Simulation summary

r2SCAN predicts that Zr6SiBi2 in P-62m has an energy above hull (E_hull) of 0.0 meV per atom, an atomization energy per atom of 5.43 eV atom⁻¹, a density of states at the Fermi level of 0.35 per eV per atom, a band-structure Sommerfeld coefficient γ_band of 7.38 mJ/(mol K²), a mass per unit volume of 8.14 g/cm^3 and a formation enthalpy with spin-orbit coupling of -0.586 eV atom⁻¹.
PBEsol+DMFT predicts that ordered FeAl0.5Ga0.5Ge in P4mm has a Sommerfeld parameter γ of 4.719 mJ/(mol K²).